Computed values

Task: estimate the r2SCAN+rVV10 result for Cl<sub>2</sub>O<sub>2</sub>Pb<sub>2</sub>Sr [C2/m].
Answer: layer electron affinity 2.90 eV, layer thickness between outermost nuclei 3.91 Å, layer spacing in the crystal 6.39 Å and shortest contact between layers 3.58 Å

Q: What does r2SCAN+rVV10 give for GeI<sub>2</sub>La<sub>2</sub> [R-3m]?
A: The layer electron affinity is 4.45 eV, the layer thickness between outermost nuclei is 7.49 Å, the layer strain when freed is 0.0 %, the layer spacing in the crystal is 10.83 Å and the shortest contact between layers is 4.23 Å.

Task: estimate the r2SCAN+U+rVV10 result for nickel hexafluoroantimonate (NiSb<sub>2</sub>F<sub>12</sub>) [P-1].
Answer: layer electron affinity 5.64 eV, layer thickness between outermost nuclei 7.29 Å, layer spacing in the crystal 8.10 Å and shortest contact between layers 2.81 Å

Q: What does r2SCAN+rVV10 give for YTaS4 [C2/c]?
A: The layer electron affinity is 4.77 eV, the layer thickness between outermost nuclei is 5.71 Å, the layer spacing in the crystal is 7.49 Å and the shortest contact between layers is 3.46 Å.